{"formula": "Ca2CuF8", "sg": "C2/m", "xc": "DFT (r2SCAN)", "remark": "other calculations of this phase find no net moment", "magnetic moment [μB per formula unit]": 1.00}
{"formula": "CrSI", "sg": "Pmmn", "xc": "r²SCAN+rVV10", "remark": "the magnetic order is undecided", "total spin moment [μB/formula unit]": 3.0}
{"formula": "TiCoSi", "sg": "Pnma", "xc": "DFT (r2SCAN)", "magnetic moment [μB per formula unit]": 0.83}
{"formula": "Ti3Cu2Zn", "sg": "P4/mmm", "xc": "DFT (r2SCAN)", "net magnetic moment [μB/formula unit]": 0.00}
{"formula": "RaRuO4", "sg": "Pnma", "xc": "DFT (r2SCAN)", "total moment μ_tot [μB per formula unit]": 0.00}
{"formula": "ScNb2", "sg": "P-3m1", "xc": "DFT (r2SCAN)", "total magnetic moment per formula unit [Bohr magnetons]": 0.00}
{"formula": "MnCoZrSi2", "sg": "I-4m2", "xc": "SOGGA", "magnetic moment [μB/formula unit]": 1.89}
{"formula": "Ca2Mg2Fe6O13", "sg": "Pm", "xc": "PBE+U", "remark": "another spin order may be lower", "magnetic moment [μB/formula unit]": 10.01}
{"formula": "Mo9Zn7Al20", "sg": "C2/m", "xc": "OFR2", "net magnetic moment [μB/formula unit]": 0.00}
{"formula": "Th11Os14Ta4B2O20", "sg": "P4/mmm", "xc": "DFT (r2SCAN)", "net moment [μB/formula unit]": 0.00}
{"formula": "CeZnSn", "sg": "P6_3/mmc", "xc": "DFT (r2SCAN)", "remark": "the magnetic order is undecided", "magnetic moment [μB per formula unit]": 0.00}
{"formula": "PdTi8As4Te8", "sg": "R3m", "xc": "DFT (r2SCAN)", "total spin moment per formula unit [μB]": 0.00}
{"formula": "YbCo(OH)2Cl2", "sg": "Pm", "xc": "r²SCAN+U+rVV10", "net moment [μB/formula unit]": 3.00}
{"formula": "Ba3SbAs", "sg": "P2_1/c", "xc": "r²SCAN+rVV10", "total spin moment per formula unit [μB]": 0.00}
{"formula": "EuFeO3", "sg": "Pnma", "xc": "HISS", "remark": "not the ground state", "total magnetic moment [μB per formula unit]": 11.0}
{"formula": "NiPt3Pd2Au2", "sg": "Fmm2", "xc": "DFT (PBE)", "remark": "another spin order may be lower", "total moment μ_tot [μB per formula unit]": 1.63}
{"formula": "TiCoRuAl", "sg": "F-43m", "xc": "DFT (r2SCAN)", "magnetic moment per formula unit [μB]": 0.00}
{"formula": "Tl2VCl5F", "sg": "I4mm", "xc": "hybrid DFT (HSE06)", "remark": "other calculations of this phase find no net moment", "net magnetic moment [μB per formula unit]": 1.00}
{"formula": "Fe2PtNi", "sg": "P4mm", "xc": "DFT (PBEsol)", "remark": "another spin order may be lower", "magnetic moment per formula unit [μB]": 6.40}
{"formula": "Cs4CrTe4", "sg": "I-42m", "xc": "DFT (PBEsol)", "remark": "another spin order may be lower", "net magnetic moment [μB per formula unit]": 2.00}
{"formula": "Ni8Zn", "sg": "I4/mmm", "xc": "DFT (PBEsol)", "total spin moment [μB/formula unit]": 3.65}
{"formula": "YPd2Bi", "sg": "Fm-3m", "xc": "DFT (PBE)", "total spin moment [μB per formula unit]": 0.00}
{"formula": "CaPa(PO4)2", "sg": "P-1", "xc": "DFT (r2SCAN)", "total moment μ_tot [μB per formula unit]": 1.00}
{"formula": "FeNi4", "sg": "I4/m", "xc": "BEEF-vdW", "magnetic moment [μB per formula unit]": 5.08}
{"formula": "HfIr2Pd", "sg": "P4/mmm", "xc": "DFT (r2SCAN)", "total spin moment [μB/formula unit]": 0.00}
{"formula": "Ta2VO6", "sg": "Cm", "xc": "hybrid DFT (HSE06)", "remark": "another spin order may be lower", "total spin moment [μB per formula unit]": 3.00}
{"formula": "TiZnAu", "sg": "I4mm", "xc": "DFT (r2SCAN)", "remark": "another spin order may be lower", "total moment μ_tot [μB per formula unit]": 0.99}
{"formula": "PuI2F", "sg": "R3m", "xc": "r²SCAN+rVV10", "magnetic moment per formula unit [μB]": 5.0}
{"formula": "TiO2", "sg": "P-1", "xc": "DFT (r2SCAN)", "total spin moment [μB per formula unit]": 0.00}
{"formula": "Cu2CoGeSe4", "sg": "I-42m", "xc": "hybrid DFT (HSE06)", "total magnetic moment per formula unit [μB]": 0.00}
{"formula": "RbGdIn2I6", "sg": "R3", "xc": "DFT (PBEsol)", "remark": "another spin order may be lower", "total spin moment [μB per formula unit]": 7.0}
{"formula": "Rb2Ni2PoO6", "sg": "C2/m", "xc": "r²SCAN+U", "total magnetic moment [μB per formula unit]": 0.00}